DFT results

* BaBe4As3 [P4/mmm]: DFT-PBEsol magnetic moment 0.00 μB per formula unit
* tetragonal LaHfRh [P4/nmm]: r²SCAN+rVV10 magnetic moment 0.00 μB/formula unit
* monoclinic ScVAs2O8 [C2/m]: DFT-PBEsol (remark: another spin order may be lower) total spin moment per formula unit 1.99 μB
* tetragonal MnFeCo3Ni3 [P-4m2]: DFT (LDA) (remark: another spin order may be lower) M_tot per f.u. 10.28 Bohr magnetons
* tetragonal RbAuS2 [P4/mbm]: r²SCAN+rVV10 total magnetic moment 0.00 μB/formula unit
* KLaPt4 [P63mc]: r²SCAN+rVV10 magnetic moment 0.00 μB per formula unit
* cubic FePd7 [Fm-3m]: DFT-HSE06 net moment per formula unit 5.93 μB
* RbFeBr4 [P4/mmm]: DFT-PBEsol total magnetic moment per formula unit 0.00 μB
* ZnMnSe2 [Pmc21]: r²SCAN+rVV10 total spin moment 0.00 μB/formula unit
* monoclinic HfSe3 [P2_1/m]: r²SCAN+rVV10 magnetic moment 0.00 μB/formula unit
* tetragonal Sn2GeSi [I-42d]: DFT-r2SCAN net moment 0.00 μB/formula unit
* Ti3P-type Ta3Si: DFT-PBEsol total magnetic moment 0.00 μB per formula unit
* YPd2Sb [Fm-3m]: DFT-r2SCAN magnetic moment per formula unit 0.00 μB
* tetragonal BaN2 [I4/mmm]: r²SCAN+rVV10 magnetic moment 0.00 μB per formula unit
* monoclinic Fe5CoNi [Cm]: WC (remark: another spin order may be lower) magnetic moment 15.48 μB/formula unit
* MnFe2Co [Pmm2]: DFT-HSE06 (remark: another spin order may be lower) net moment 11.27 μB/formula unit
* monoclinic In2Ge2O7: DFT-r2SCAN magnetic moment 0.00 μB/formula unit
* cubic MgI2 [Fm-3m]: r²SCAN+rVV10 magnetic moment 0.00 μB/formula unit
* Cs2PaI2Br4 [C2/m]: r²SCAN+rVV10 total magnetic moment 1.00 μB/formula unit
* monoclinic ZrTiVS6 [Cm]: HSE06+D3(BJ) (remark: another spin order may be lower) magnetic moment 1.00 μB per formula unit
* In2RuO6 [P21212]: DFT-r2SCAN total magnetic moment 2.00 μB/formula unit
* SrNiHf2O6 [Cmcm]: r²SCAN+U magnetic moment 0.00 μB per formula unit
* tetragonal WCr8 [I4/mmm]: DFT-r2SCAN net moment 0.00 μB/formula unit
* monoclinic Hf2TiN4 [P2/c]: DFT-r2SCAN net magnetic moment 0.00 μB per formula unit
* tetragonal SrSbH [P4/nmm]: r²SCAN+rVV10 magnetic moment 0.00 μB per formula unit
* CdCuGeSiO6 [R3]: WC (remark: another spin order may be lower) magnetic moment per formula unit 1.0 μB
* cubic MgPdTe [F-43m]: DFT-PBEsol magnetic moment per formula unit 0.00 μB
* TlBeCl4 [P-3]: rev-vdW-DF2 magnetic moment per formula unit 0.00 μB
* SnTe [Pnma]: r²SCAN+rVV10 net magnetic moment 0.00 μB/formula unit
* orthorhombic ZnGaSnSb3 [Imm2]: r²SCAN+rVV10 net moment per formula unit 0.00 μB
* tetragonal ZrRuOsSi [P4/nmm]: DFT-r2SCAN magnetic moment 0.00 μB/formula unit
* monoclinic AgCoV3O8 [Cm]: PBE+U (remark: another spin order may be lower) net moment per formula unit 5.00 μB